Simulation summary

| Formula | Symmetry | Case | Functional | Formation energy per atom [eV per atom] |
|---|---|---|---|---|
| InTaₓNb₁₋ₓO₄ (x = 0.1) | No. 13 | random solid solution | DFT (r2SCAN) | -2.52 |
| YbNi2Zn3 | P6/mmm | - | DFT (r2SCAN) | -0.35 |
| Ni2 Sb1 Sc6 | No. 71 | - | DFT (r2SCAN) | -0.48 |
| P3 Sb1 Si2 Zn2 | No. 5 | - | DFT-LDA | -0.14 |